tetragonal Ir$_{3}$MnTi$_{4}$ (space group I4/mmm); DFT-r2SCAN; mean Bader effective charge Q$_{B}$ of Ti 1.48 e; mean Bader effective charge Q$_{B}$ of Mn -0.44 e; mean Bader effective charge Q$_{B}$ of Ir -1.83 e
orthorhombic Co$_{3}$Sc$_{2}$Ti (space group Cmmm); DFT-r2SCAN; modulus of rigidity (G) 75.3 GPa; Young's modulus 186 GPa; Poisson ratio (ν) 0.24; ρ$_{calc}$ 5.92 g/cm^3; modulus of hydrostatic compression 119 GPa; A$_{U}$ 0.02
rhombohedral Na$_{8}$O$_{6}$Pb (space group R$\bar{3}$); DFT-r2SCAN; m$_{n}$* parallel to the (001) plane 0.40 m_0; electron effective mass m$_{e}$* along the c direction 0.38 m_0
tetragonal Ni$_{15}$PdTi$_{4}$ (space group P4/mmm); DFT-r2SCAN; mean Bader effective charge Q$_{B}$ of Ti 1.45 e; mean Bader effective charge Q$_{B}$ of Ni -0.36 e; mean Bader effective charge Q$_{B}$ of Pd -0.39 e
orthorhombic IrMgO$_{4}$ (space group Pnc2); DFT-r2SCAN; magnetic moment 0.00 μB per atom
cubic AlO$_{2}$Tl (space group Fd$\bar{3}$m); DFT-r2SCAN; formation energy relative to the convex hull 58 meV atom⁻¹; atomization energy per atom 5.11 eV atom⁻¹; ρ$_{calc}$ 6.84 g/cm^3; SOC-corrected formation energy -2.228 eV atom⁻¹
monoclinic GaInO$_{4}$Zn (space group P2/m), complex of an indium vacancy defect and oxygen-site nitrogen, chemically ordered alloy; PBE0 (remark: N_O–v_In(+4) may not be converged; N_O(+4) may not be converged; the host may rearrange around v_In(0)); association energy (N$_{O}^{••••}$ + Vac$_{In}^{×}$ ⇌ (N$_{O}$-Vac$_{In}$)$^{••••}$, isolated defects minus complex) 5.45 eV
hexagonal AlCu$_{3}$Mg$_{2}$ (space group P6$_{3}$/mmc); DFT-r2SCAN; partial DOS of Cu 3d states at E$_{F}$ per eV and Cu atom 0.082; partial DOS of Al 3p states at E$_{F}$ per eV and Al atom 0.61
Rb2FCl (space group R-3m), on the lattice of Cs2FCl; M06-2X; calculated band gap E$_{g}$ 7.61 eV
orthorhombic C$_{2}$Cr$_{3}$; AM05; elastic stiffness coefficient c$_{33}$ 548 GPa; elastic stiffness coefficient c$_{44}$ 258 GPa; elastic stiffness coefficient c$_{66}$ 269 GPa
B-type O$_{3}$Sc$_{2}$, small hole polaron; DFT-r2SCAN; stabilisation energy of the self-trapped state 0.45 eV; level energy relative to the VBM (E − E$_{VBM}$) 1.73 eV; lattice deformation energy 1.28 eV
triclinic Ca$_{2}$CrN$_{3}$ (space group P$\bar{1}$); r2SCAN + SOC (remark: The undoped crystal's own electrons and holes change the coefficient by 10 μV/K or more up to 10¹⁹ per cm³ at 900 K, and the second set's often at heavier doping and lower temperature too. Those values, of which some even have their sign reversed, hang on the gap, and on giving electrons and holes the same relaxation time. r2SCAN usually makes a gap too narrow. HSE06 gives these bands a gap of 2.04 eV); undoped Seebeck coefficient at 600 K in the density-of-states scattering model -603 uV/K; undoped Seebeck coefficient at 900 K in the density-of-states scattering model -452 uV/K
orthorhombic GaLaZn (space group Ima2), using the LaZnAl cell parameters; DFT-PBEsol; electrical resistivity at 300 K 61.4 μΩ cm
TaNb14In (space group P4/mmm); DFT-r2SCAN; interband imaginary permittivity ε″ at 3 eV 18; interband imaginary permittivity ε″ at 5 eV 17
rhombohedral As$_{2}$Cu$_{3}$Fr$_{3}$ (space group R$\bar{3}$m), neutral arsenic vacancy defect, 32-atom cell, chemical potentials of the pure elements; DFT-PBEsol; ΔE$_{f}$ 2.50 eV
tetragonal Cu$_{2}$Pd$_{9}$Rh (space group P4/mmm); r2SCAN + SOC; spin magnetization 0.29 T
ScSe (100) [Fm$\bar{3}$m] with a Nb$_{5}$N$_{6}$ (0001) [P6$_{3}$/mcm] overlayer; r2SCAN+rVV10; work of separation 1.29 J m-2; shortest interfacial contact distance 2.64 Å; interfacial contact potential 0.41 eV
hexagonal Cd$_{2}$CuP$_{2}$Pd (space group P$\bar{6}$m2); optB88-vdW; mean density of states in a window of roughly ±0.2 eV centred on E$_{F}$ 0.403 states/eV per atom
tetragonal Ga$_{2}$InMg$_{3}$ (space group P4/mmm); DFT-r2SCAN; partial DOS of In 5s states at E$_{F}$ per eV and In atom 0.080; partial DOS of In 5p states at E$_{F}$ per eV and In atom 0.38; partial DOS of Ga 4s states at E$_{F}$ per eV and Ga atom 0.088; partial DOS of Ga 4p states at E$_{F}$ per eV and Ga atom 0.44
a-Al$_{0.5}$N$_{0.5}$, nitrogen-site chlorine, site-averaged; DFT-HSE06 (remark: this method failed its lab check in oxides; a learned potential made the glass; the carrier often lies away from the defect); (2+/+) thermodynamic transition level above the valence band edge 2.39 eV; (2+/+) thermodynamic transition level below the conduction band edge 1.12 eV; (+/0) thermodynamic transition level above the valence band edge 2.22 eV; (+/0) thermodynamic transition level below the conduction band edge 1.30 eV
tetragonal Li$_{6}$O$_{4}$Zn (space group P4$_{2}$/nmc); DFT-HSE06; calculated band gap E$_{g}$ 5.50 eV
tetragonal F$_{5}$ORb$_{3}$V (space group I4mm); r2SCAN+U; valence-band effective DOS at 300 K 1.7e+21 per cm³; E(VB) − E(VB−1) in the spin channel of the valence-band maximum 2.33 eV; absolute energy difference between the majority- and minority-spin VBMs 2.49 eV
monoclinic AlO$_{4}$V (space group C2/m), vanadium-site nickel, in the growth limit that most favours this defect; r2SCAN with HSE06 band edges (remark: further charges may be stable); midgap formation energy 4.09 eV
hexagonal CaLa$_{2}$Mg$_{6}$ (space group P6/mmm); DFT-r2SCAN; elastic stiffness C11 77.2 GPa; elastic stiffness C12 17.2 GPa; elastic stiffness C13 15.3 GPa; elastic stiffness C33 45.8 GPa; elastic stiffness C44 14.4 GPa
chalcopyrite BeP$_{2}$Sn, tin vacancy defect; r2SCAN with HSE06 band edges (remark: further charges may be stable); photoluminescence linewidth at 300 K for recombination of a conduction-band electron with the defect in charge state +1 0.32 eV
tetragonal GaSe$_{2}$Sn (space group I4/mcm); r2SCAN+rVV10; EFG V$_{zz}$ (Se) -9.26 ×10²¹ V/m²; (V$_{xx}$ − V$_{yy}$)/V$_{zz}$ at the Se site 0.59
hexagonal CFLaO$_{3}$ (space group P$\bar{6}$2m); DFT-r2SCAN; n(La 5d) per atom summed over filled states 1.0; occupied La 5d band centre relative to the VBM -4.02 eV; n(La 4f) per atom summed over filled states 0.2; occupied La 4f band centre relative to the VBM -2.90 eV; n(C 2p) per atom summed over filled states 1.4; occupied C 2p band centre relative to the VBM -5.89 eV
cubic Fe$_{2}$GaMn (space group Fm$\bar{3}$m); optB86b-vdW; atomic volume 11.2 Å3/atom
a-Sb$_{49}$Se$_{51}$; r2SCAN+rVV10 (remark: a learned potential made the glass); volumetric mass density 5.405 g/cm^3; Young's modulus 21.256 GPa; average coordination number Z 2.637; average nearest-neighbor bond length 2.699 Å; formation energy relative to the pure elements -0.132 eV atom⁻¹
monoclinic Ba$_{2}$PSb$_{2}$Sn$_{2}$ (space group C2/m); r2SCAN+rVV10; Bader volume averaged over Ba sites 28.8 Å3; Bader volume averaged over Sn sites 27.8 Å3; Bader volume averaged over Sb sites 42.7 Å3; Bader volume averaged over P sites 31.8 Å3
cubic GaLiMg$_{2}$ (space group Fm$\bar{3}$m); DFT-r2SCAN; magnetic moment 0.00 μB per atom
monoclinic AgBiNi$_{3}$Sb$_{2}$ (space group Cm); optPBE-vdW; calculated band gap E$_{g}$ 0.00 eV